Simulation summary

When an In0.6875Ga0.3125P/In0.1875Ga0.8125As0.25P0.75 heterostructure (substrate: GaAs(001)) is calculated with HSE06 with spin–orbit coupling, the conduction band step from the first layer to the second layer is 0.253 eV, the valence band step from the second layer to the first layer is -0.113 eV, the calculated energy gap of the first layer is 1.670 eV and the calculated energy gap of the second layer is 1.809 eV.
We ran HSE06 with spin–orbit coupling on holes in cotunnite (PbCl2) (space group Pnma) and found that its Seebeck coefficient S at T = 900 K and doping concentration 1e+18 cm⁻³ is 815 μV K⁻¹, its Seebeck coefficient S at T = 900 K and doping concentration 1e+19 cm⁻³ is 617 μV K⁻¹, its Seebeck coefficient S at T = 900 K and doping concentration 1e+20 cm⁻³ is 419 μV K⁻¹ and its Seebeck coefficient S at T = 900 K and doping concentration 1e+21 cm⁻³ is 228 μV K⁻¹.